Calculated properties

IrMn₃N (space group No. 166)
functional: SevenNet-l3i5 (machine-learned potential)
remark: not the ground state
cell volume V (hexagonal axes, 15 atoms): 178.2 Å³
volume per atom: 11.88 Å³

wurtzite aluminum nitride
functional: revPBE
cell volume V: 43.03 Å³
number of atoms in the cell: 4
volume per atom: 10.76 Å³

Al₂RhRu₂Ti (space group No. 65)
functional: PET-OMat-S (machine-learned potential)
cell volume V (Z = 2): 167.0 Å³

Cd₂PbK₂Te₄ (space group No. 12)
functional: DFT (r2SCAN)
cell volume V: 647.8 Å³
number of formula units Z: 2

CuAu-ordered In₀.₅Ga₀.₅Sb
functional: PBE+D3(BJ)
cell volume V: 127.5 Å³
number of atoms in the cell: 4

CoSc₂ (space group No. 140)
functional: DFT (r2SCAN)
cell volume V (12 atoms): 224.9 Å³

VCrO₃ (space group No. 15)
functional: DFT-PBE
cell volume V (40 atoms): 442.8 Å³
volume per atom: 11.07 Å³

BaSnO3 (space group R-3m)
functional: SevenNet-0 (machine-learned potential)
cell volume V (hexagonal axes): 724.3 Å³
number of atoms in the cell: 45

Zn₂Mg₂STe₃ (space group No. 25)
functional: DFT-PBEsol
cell volume V (8 atoms): 222.8 Å³
volume per atom: 27.85 Å³

GaIn₃P₃Sb (space group No. 38)
functional: DFT-PBEsol
cell volume V: 417.6 Å³
number of atoms in the cell: 16

Sn₅AgSb₃P (space group No. 160)
functional: r2SCAN+rVV10
cell volume V (hexagonal axes): 787.2 Å³
number of atoms in the cell: 30
volume per atom: 26.24 Å³

AlLuSr₃O₆ (space group No. 167)
functional: DFT (r2SCAN)
cell volume V (hexagonal axes): 903.5 Å³
number of atoms in the cell: 66
volume per atom: 13.69 Å³

AlGaPd₂Mg₄ (space group No. 189)
functional: DFT-PBEsol
cell volume V (24 atoms): 425.7 Å³
volume per atom: 17.74 Å³

Ba8PdPt2Au (space group P2/m)
functional: DFT (r2SCAN)
cell volume V: 544.0 Å³
number of formula units Z: 1

NiK₂As₂ (space group No. 63)
functional: r2SCAN+rVV10
cell volume V: 513.2 Å³
number of atoms in the cell: 20

La2NiTiO6 (space group P4/mmm)
functional: DFT-PBEsol
cell volume V (10 atoms): 115.1 Å³

Sr2Ag8ZnHg (space group P-6m2)
functional: DFT (LDA)
cell volume V: 242.3 Å³
number of atoms in the cell: 12

Cs5Cl3Br2 (space group Cmmm)
functional: MACE-MPA-0 (machine-learned potential)
cell volume V: 782.5 Å³
number of formula units Z: 2

Ru₄OsCrTi₆ (space group No. 71)
functional: DFT-PBEsol
cell volume V (24 atoms): 336.7 Å³
volume per atom: 14.03 Å³

ZnBeS₂ (space group No. 115)
functional: optB88-vdW
cell volume V: 68.50 Å³
number of formula units Z: 1

cubic perovskite strontium stannate
functional: optB88-vdW
cell volume V: 69.94 Å³
number of formula units Z: 1
volume per atom: 13.99 Å³

ScSr₂O₃Cl (space group No. 129)
functional: DFT-PBEsol
cell volume V: 229.6 Å³
number of formula units Z: 2

AlCuMg₂ (space group No. 194)
functional: DFT-PBEsol
cell volume V (Z = 2): 137.8 Å³

C7H6ClN3 (space group P21/c)
functional: r2SCAN+rVV10
cell volume V (68 atoms): 695.6 Å³
volume per atom: 10.23 Å³